Computed values

Crystal, Space group, Method, Remark, Result
orthorhombic MnFe3O5, Cmcm, r2SCAN+U+rVV10, the magnetic order is undecided, net magnetic moment per f.u. 0.00 Bohr magnetons
tetragonal Ba3Nb4O12, P4/mmm, r2SCAN meta-GGA, -, magnetic moment 0.00 μB/formula unit
tetragonal MgPd5Bi, P4/mmm, r2SCAN meta-GGA, -, total spin moment 0.00 μB per formula unit
clinopyroxene CoGeO3, -, r2SCAN+U, -, total magnetic moment 0.00 μB per formula unit
ErFeC2, Amm2, HSE03, other calculations of this phase find no net moment, net moment per formula unit 5.28 μB
NiF3, R-3, DFT (PBEsol), -, net magnetic moment per f.u. 1.0 Bohr magnetons
TiMoMn4, F-43m, r2SCAN meta-GGA, -, magnetic moment 0.00 μB per formula unit
K2EuO3, C2/c, r2SCAN meta-GGA, -, total magnetization 5.00 μB per formula unit
rhombohedral LiBaRh, R-3m, r2SCAN meta-GGA, the magnetic order is undecided, total magnetization 0.00 μB per formula unit
tetragonal ScSbO4, P-42_1m, r2SCAN meta-GGA, -, magnetic moment per formula unit 0.00 μB
Zn3(PO4)2, P-1, HSE06 hybrid DFT, -, net moment 0.00 μB/formula unit
trigonal Zr3HgPbB4Bi, P3m1, r2SCAN meta-GGA, -, total magnetic moment 0.00 μB/formula unit
monoclinic Co3NiAl2, Cm, OFR2, another spin order may be lower, net magnetic moment 3.66 μB/formula unit
monoclinic Pr2(CN2)3, C2/m, r2SCAN+rVV10, 4f moments left out, net magnetic moment per f.u. 0.00 Bohr magnetons
SmMnSi2, Cmcm, r2SCAN meta-GGA, 4f moments left out, total spin moment 0.00 μB/formula unit
TaTi3, Fm-3m, DFT (PBE), -, total spin moment 1.25 μB/formula unit